First-principles data

| compound | space group | case | method | result |
|---|---|---|---|---|
| monoclinic Bi1 O5 Rb1 Sr2 | P2_1/c | - | r2SCAN+rVV10 | volume 17.5 Å³/atom |
| monoclinic Ge4 Ta3 Zr2 | P2_1/c | - | PET-OMAD-S (machine-learned potential) | volume 17.1 Å³/atom |
| hexagonal Rh7 V1 | P-6m2 | - | PBEsol | volume 13.4 Å³/atom |
| rhombohedral Pb3 Sr1 | R-3m | - | r2SCAN | energy of formation -0.31 eV/atom |
| trigonal Ba2 C2 Ni1 | P-3m1 | - | r2SCAN | largest atomic moment 0.15 μB; magnetisation 0.12 T; size of the spin polarisation at Fermi level 15 % |
| orthorhombic Ni1 Pt3 | Pmmm | - | r2SCAN | unscreened plasma energy of free electrons 6.67 eV; least unscreened plasma energy over polarisations 6.13 eV; plasmonic quality −ε1/ε2 at 633 nm 0.71; sunlight absorbed by an opaque piece 25 %; daylight through a 10 nm film 17 %; width of hyperbolic range 0.00 eV |
| rhombohedral Ca1 Li1 O6 Ta1 Ti1 | R3 | - | r2SCAN with the gap of HSE06, with independent particles | film's extinction coefficient k at 365 nm 0.00; film's refractive index n at 365 nm 2.30 |
| tetragonal Mn1 Pd8 | I4/mmm | ε_biax = -1.5% in the (110) plane | PBEsol | density of states within about 0.2 eV of the Fermi level 1.387 states/eV per atom; spin polarisation near the Fermi level 14.17 %; largest spin moment on one atom 3.844 μB; energy relative to the unstrained cell 3.543 meV/atom; mean in-plane stress, positive in tension -2.765 GPa |
| monoclinic Ag1 Ca1 S3 Sc1 | P2_1/m | - | r2SCAN shifted to the HSE06 gap | refractive index at 589 nm (along c) 2.77; refractive index at 589 nm (along b) 2.78; refractive index at 589 nm (perpendicular to the bc plane) 2.84 |
| orthorhombic Eu1 H2 | Pnma | - | r2SCAN | rms displacement along one axis at 0 K (Eu) 0.037 Å; rms displacement along one axis at 0 K (H) 0.146 Å |
| monoclinic O2 P1 | P2_1/m | - | r2SCAN+rVV10 | nearest neighbours (P–O) 1.50 Å |
| Rh4Zn3Si | R-3m | - | r2SCAN | plasma frequency 5.62 eV; rms Fermi velocity 7.61 ×10⁵ m/s; resistivity times mean free path 12.4 ×10⁻¹⁶ Ω m²; lowest plasma frequency 5.15 eV; highest plasma frequency 5.84 eV; resistivity times mean free path along best axis 11.8 ×10⁻¹⁶ Ω m² |
| NbO (100)/TiC (100) | - | - | r2SCAN+rVV10 | work of separation 5.05 J/m²; shortest distance across 2.12 Å; contact potential -1.27 eV |
| PbV6O11 | C2/m | - | r2SCAN+U | mean Bader basin volume (Pb) 19.8 Å³; mean Bader basin volume (V) 7.6 Å³; mean Bader basin volume (O) 11.6 Å³ |
| Y2Ag2ZnHgGa4 | C222 | - | PBEsol+SOC | theoretical band gap 0.00 eV |
| orthorhombic Mo1 O8 Pa1 Sc2 | Cmmm | - | r2SCAN | nearest neighbours (Mo–O) 1.90 Å; nearest neighbours (Sc–O) 2.09 Å; nearest neighbours (Pa–O) 2.10 Å |